First-principles data

| Compound | Symmetry | Functional | Result |
|---|---|---|---|
| TiHf₂Ge₂ | P4/mbm | DFT (r2SCAN) | cell volume 179.0 Å³; number of atoms in the cell 10; volume per atom 17.90 Å³ |
| Y6Ni16Si7 | Fm-3m | DFT (r2SCAN) | cell volume (116 atoms) 1598 Å³ |